At the DFT-PBEsol level, NaBrF2 in R-3m shows a unit cell volume (hexagonal axes) of 218.3 Å³ and a number of formula units Z of 3.
At the BEEF-vdW level, ZrRh in Cmmm shows a unit cell volume (8 atoms) of 144.3 Å³ and a volume per atom of 18.04 Å³.
At the DFT-r2SCAN level, Sc3Mg4Al in Im-3m shows a unit cell volume of 355.2 Å³ and a number of atoms in the cell of 16.
According to DFT-r2SCAN, SrLa2ZrO6 in R3 has a unit-cell volume (hexagonal axes) of 481.3 Å³, a number of formula units Z of 3 and a volume per atom of 16.04 Å³.